| Crystal | Case | Method | Sommerfeld coefficient γ [mJ/(mol K²)] |
|---|---|---|---|
| Ti6In2N | (111) film, about 10 Å thick (on the ordered crystal's own axes) | PBEsol+DMFT | 44.613 |